First-principles data

Na2CdThS4 (P2/m) by r2SCAN -> electron density-of-states effective mass 1.3 m_0, N_c at 300 K 3.7e+19 cm^-3, energy separation to the next conduction band 0.23 eV, effective mass of holes 1.1 m_0, m*_DOS,h 1.6 m_0, effective density of states in the valence band at 300 K 5.1e+19 cm^-3
CoTcF6 (R-3) by r2SCAN+U -> electron density-of-states effective mass 17 m_0, N_c at 300 K 1.7e+21 cm^-3, CB1–CB2 separation within the CBM spin channel 0.01 eV, spin splitting between the conduction band edges 0.93 eV, effective mass of holes 6.7 m_0, m*_DOS,h 12 m_0
Mg3 O4 Rb2 (C2/c) by r2SCAN -> electron density-of-states effective mass 0.38 m_0, N_c at 300 K 5.9e+18 cm^-3, energy separation to the next conduction band 1.95 eV, effective mass of holes 8.1 m_0, m*_DOS,h 14 m_0, effective density of states in the valence band at 300 K 1.3e+21 cm^-3
Ag1 As1 O6 W1 (P-31c) by r2SCAN -> electron density-of-states effective mass 0.91 m_0, N_c at 300 K 2.2e+19 cm^-3, energy separation to the next conduction band 0.00 eV, effective mass of holes 1.8 m_0, m*_DOS,h 3.8 m_0, effective density of states in the valence band at 300 K 1.8e+20 cm^-3
Co1 O4 S1 (I-4) by r2SCAN+U -> electron density-of-states effective mass 23 m_0, N_c at 300 K 2.9e+21 cm^-3, CB1–CB2 separation within the CBM spin channel 0.00 eV, effective mass of holes 3.8 m_0, m*_DOS,h 3.3 m_0, effective density of states in the valence band at 300 K 1.5e+20 cm^-3
Hf1 Se5 Sr2 Zn1 (Cmc21) by r2SCAN+rVV10 -> electron density-of-states effective mass 0.86 m_0, N_c at 300 K 2e+19 cm^-3, energy separation to the next conduction band 0.22 eV, effective mass of holes 0.82 m_0, m*_DOS,h 0.93 m_0, effective density of states in the valence band at 300 K 2.2e+19 cm^-3
zircon-type HoPO4 by r2SCAN -> electron density-of-states effective mass 3.8 m_0, N_c at 300 K 1.9e+20 cm^-3, energy separation to the next conduction band 0.05 eV, effective mass of holes 3.0 m_0, m*_DOS,h 4.2 m_0, effective density of states in the valence band at 300 K 2.1e+20 cm^-3
C9H8BrNO2 (P-1) by r2SCAN+rVV10 -> electron density-of-states effective mass 8.2 m_0, N_c at 300 K 5.9e+20 cm^-3, energy separation to the next conduction band 0.12 eV, effective mass of holes 1.9 m_0, m*_DOS,h 3.1 m_0, effective density of states in the valence band at 300 K 1.4e+20 cm^-3
Ag2Cr3TaS8 (P2/m) by r2SCAN -> electron density-of-states effective mass 1.7 m_0, N_c at 300 K 5.6e+19 cm^-3, CB1–CB2 separation within the CBM spin channel 0.17 eV, effective mass of holes 0.72 m_0, m*_DOS,h 1.0 m_0, effective density of states in the valence band at 300 K 2.7e+19 cm^-3
Ag3TaTe2Se2 (Cmm2) by r2SCAN+rVV10 -> electron density-of-states effective mass 1.3 m_0, N_c at 300 K 3.9e+19 cm^-3, energy separation to the next conduction band 0.42 eV, effective mass of holes 0.56 m_0, m*_DOS,h 0.57 m_0, effective density of states in the valence band at 300 K 1.1e+19 cm^-3
Cd1 K2 O6 Se2 (R-3m) by r2SCAN -> electron density-of-states effective mass 0.78 m_0, N_c at 300 K 1.7e+19 cm^-3, energy separation to the next conduction band 0.48 eV, effective mass of holes 9.1 m_0, m*_DOS,h 18 m_0, effective density of states in the valence band at 300 K 1.8e+21 cm^-3
SnCl4·3H2O (P21/c) by r2SCAN+rVV10 -> electron density-of-states effective mass 0.89 m_0, N_c at 300 K 2.1e+19 cm^-3, energy separation to the next conduction band 0.24 eV, effective mass of holes 33 m_0, m*_DOS,h 22 m_0, effective density of states in the valence band at 300 K 2.7e+21 cm^-3